BaGeTeO6 (P312, No. 149) by AFQMC on cohesion (against r2SCAN) → ΔE_coh (AFQMC − DFT) -0.02 eV atom⁻¹
CaSi6N8 (Imm2, No. 44) by AFQMC on cohesion (against r2SCAN) → ΔE_coh (AFQMC − DFT) 0.04 eV atom⁻¹
SrCu2S2 (P-3m1) by AFQMC on cohesion (against r2SCAN) → ΔE_coh (AFQMC − DFT) -0.13 eV atom⁻¹